{"compound": "MgZn3O4", "space_group": "I4/mmm", "method": "rigid-ion Morse (force field)", "unit-cell volume [Å³]": 146.7, "number of atoms in the cell": 16, "volume per atom [Å³]": 9.170}
{"compound": "rock-salt strontium selenide", "method": "GGA-PBE", "unit-cell volume (Z = 4) [Å³]": 250.4}
{"compound": "Pd3IrGeSi3", "space_group": "#146", "method": "r2SCAN+rVV10", "unit-cell volume (hexagonal axes) [Å³]": 337.9, "number of formula units Z": 3}
{"compound": "SrCaFe(PO4)2", "space_group": "#2", "method": "r2SCAN+U", "unit-cell volume (26 atoms) [Å³]": 330.2}